{"formula": "CaMgAg4Au", "sg": "I-4m2", "xc": "PET-OMAD-S (machine-learned potential)", "volume of the unit cell [Å³]": 265.8, "number of formula units Z": 2}
{"formula": "C3S2", "sg": "#64", "xc": "r2SCAN+rVV10", "volume of the conventional unit cell [Å³]": 408.8, "number of formula units Z": 4}
{"formula": "Pb3SnTi2O9", "sg": "#123", "xc": "MACE-MPA-0 (machine-learned potential)", "unit cell volume [Å³]": 195.5, "number of formula units Z": 1, "volume per atom [Å³]": 13.03}
{"formula": "Si5O4N4", "sg": "#26", "xc": "DFT-r2SCAN", "volume of the unit cell [Å³]": 311.5, "number of formula units Z": 2, "volume per atom [Å³]": 11.98}
{"formula": "Ti7Rh9", "sg": "#12", "xc": "DFT-r2SCAN", "unit cell volume [Å³]": 467.2, "number of atoms in the cell": 32, "volume per atom [Å³]": 14.60}
{"formula": "SiC", "sg": "P3m1", "xc": "PET-OMAD-S (machine-learned potential)", "conventional cell volume (Z = 3) [Å³]": 64.27}
{"formula": "MgGeO3", "sg": "#194", "xc": "DFT-r2SCAN", "unit cell volume (Z = 2) [Å³]": 104.0}
{"formula": "Ti2ZrNbGe2Si6", "sg": "#21", "xc": "DFT-r2SCAN", "cell volume V (Z = 2) [Å³]": 365.5, "volume per atom [Å³]": 15.23}
{"formula": "Mg3CdTe4", "sg": "#115", "xc": "r2SCAN+rVV10", "volume of the unit cell (8 atoms) [Å³]": 269.4, "volume per atom [Å³]": 33.68}
{"formula": "TmFe4Zn8", "sg": "#42", "xc": "DFT-PBE", "volume of the conventional unit cell (Z = 4) [Å³]": 762.3, "volume per atom [Å³]": 14.66}
{"formula": "LaScNiP2", "sg": "P63mc", "xc": "DFT-r2SCAN", "volume of the unit cell [Å³]": 190.3, "number of atoms in the cell": 10}
{"formula": "SrRu2Al2B", "sg": "P4/mmm", "xc": "DFT-r2SCAN", "volume of the unit cell [Å³]": 102.2, "number of atoms in the cell": 6, "volume per atom [Å³]": 17.04}
{"formula": "NaLiInGaS4", "sg": "#82", "xc": "DFT-HSE06", "unit-cell volume [Å³]": 376.6, "number of formula units Z": 2, "volume per atom [Å³]": 23.54}
{"formula": "HfNiCuIn", "sg": "F-43m", "xc": "DFT-PBEsol", "cell volume V (Z = 4) [Å³]": 243.8, "volume per atom [Å³]": 15.24}
{"formula": "Y3ZrAs4", "sg": "#65", "xc": "optB86b-vdW", "unit cell volume (Z = 2) [Å³]": 368.3}
{"formula": "SrMgNi4", "sg": "F-43m", "xc": "DFT-r2SCAN", "unit cell volume (24 atoms) [Å³]": 356.4}
{"formula": "FeCo3Al2", "sg": "#123", "xc": "DFT-r2SCAN", "unit cell volume (Z = 1) [Å³]": 68.52, "volume per atom [Å³]": 11.42}
{"formula": "CuGeC", "sg": "C2", "xc": "DFT-r2SCAN", "cell volume (Z = 24) [Å³]": 1058}
{"formula": "Hf3Zr2N4", "sg": "#12", "xc": "PET-OMAD-S (machine-learned potential)", "conventional cell volume [Å³]": 230.9, "number of atoms in the cell": 18}
{"formula": "Co3In2Ge", "sg": "#65", "xc": "DFT (LDA)", "cell volume V (12 atoms) [Å³]": 160.6, "volume per atom [Å³]": 13.39}
{"formula": "V4Mo5", "sg": "#12", "xc": "DFT-r2SCAN", "unit cell volume [Å³]": 261.9, "number of atoms in the cell": 18}
{"formula": "V2F5", "sg": "C2", "xc": "r2SCAN+U", "cell volume V (28 atoms) [Å³]": 338.5}
{"formula": "Mg2La2BiSbO", "sg": "#63", "xc": "MACE-MPA-0 (machine-learned potential)", "conventional cell volume [Å³]": 682.2, "number of atoms in the cell": 28, "volume per atom [Å³]": 24.36}
{"formula": "Sb2GeO5", "sg": "Cmc21", "xc": "DFT-PBEsol", "cell volume (32 atoms) [Å³]": 451.0}
{"formula": "LaSc7", "sg": "#187", "xc": "DFT-r2SCAN", "unit-cell volume [Å³]": 210.2, "number of formula units Z": 1}
{"formula": "TaMoTe2Se2", "sg": "#164", "xc": "r2SCAN+rVV10", "unit cell volume [Å³]": 286.4, "number of formula units Z": 2}
{"formula": "LaNiGa2", "sg": "#63", "xc": "DFT-r2SCAN", "volume of the conventional unit cell [Å³]": 316.0, "number of atoms in the cell": 16}
{"formula": "orthorhombic CsPbBr3", "sg": "Pnma", "xc": "DFT-r2SCAN", "volume of the unit cell (Z = 4) [Å³]": 769.2}
{"formula": "Fe2CoAu", "sg": "Pmmm", "xc": "EAM (force field)", "remark": "doubtful: it relaxed to a cell whose proportions differ from the given one's by over 8%", "cell volume V [Å³]": 51.21, "number of formula units Z": 1, "volume per atom [Å³]": 12.80}
{"formula": "wurtsalt ZnZrN2", "sg": "P3m1", "xc": "DFT-r2SCAN", "conventional cell volume [Å³]": 49.20, "number of formula units Z": 1}
{"formula": "MnAl", "sg": "#221", "xc": "PET-OMat-S (machine-learned potential)", "remark": "not the ground state", "unit cell volume (2 atoms) [Å³]": 25.32}
{"formula": "MnBi", "sg": "#63", "xc": "revPBE", "unit cell volume (Z = 4) [Å³]": 196.3}